compound & space group & theory & Cs 5p electron count per atom (filled states) & occupied Cs 5p band centre relative to the VBM [eV] & Ag 4d electron count per atom (filled states) & occupied Ag 4d band centre relative to the VBM [eV] & I 5p electron count per atom (filled states) & occupied I 5p band centre relative to the VBM [eV] \\
\hline
CsAg$_{2}$I$_{3}$ & Pnma & r2SCAN+rVV10 & 6.0 & -7.62 & 9.9 & -2.92 & 5.5 & -1.70 \\